Simulation summary

Task: estimate the r2SCAN result for CaCu5P2 in #71 (remark: metallic, and in good metals electrons carry most of the heat).
Answer: bulk modulus divided by modulus of rigidity 2.24, speed of sound (longitudinal) 5.44 km s⁻¹, S-wave velocity VS 2.88 km s⁻¹, Debye sound velocity vD 3.22 km s⁻¹, Debye temperature (ΘD) 395 K and lower limit of lattice thermal conductivity 1.1 W m⁻¹ K⁻¹

Task: estimate the r2SCAN result for DyRuGa3 in #221 (remark: metallic, and in good metals electrons carry most of the heat).
Answer: bulk modulus divided by modulus of rigidity 1.85, speed of sound (longitudinal) 4.82 km s⁻¹, S-wave velocity VS 2.70 km s⁻¹, Debye sound velocity vD 3.01 km s⁻¹, Debye temperature (ΘD) 346 K and lower limit of lattice thermal conductivity 0.85 W m⁻¹ K⁻¹

Task: estimate the r²SCAN+rVV10 result for SbAsTe3 in #12.
Answer: bulk modulus divided by modulus of rigidity 1.45, speed of sound (longitudinal) 2.79 km s⁻¹, S-wave velocity VS 1.67 km s⁻¹, Debye sound velocity vD 1.85 km s⁻¹, Debye temperature (ΘD) 174 K and lower limit of lattice thermal conductivity 0.34 W m⁻¹ K⁻¹

Task: estimate the r2SCAN result for Rb3NaBe2H8 in P-3m1.
Answer: bulk modulus divided by modulus of rigidity 1.48, speed of sound (longitudinal) 4.09 km s⁻¹, S-wave velocity VS 2.44 km s⁻¹, Debye sound velocity vD 2.70 km s⁻¹, Debye temperature (ΘD) 325 K and lower limit of lattice thermal conductivity 0.82 W m⁻¹ K⁻¹